DFT results

CuBiAg$_{2}$F$_{8}$ (P$\bar{1}$, #2)
functional: HSE
calculated single-spin-channel band gap: 4.29 eV

ZnCu$_{3}$K$_{2}$F$_{12}$ (R$\bar{3}$m, #166)
functional: HSE
calculated single-spin-channel band gap: 2.05 eV